First-principles data

Q: What does GGA-PBEsol give for Ta₂V₃N₅ [P-6m2]?
A: The unit cell volume is 93.39 Å³, the number of atoms in the cell is 10 and the volume per atom is 9.339 Å³.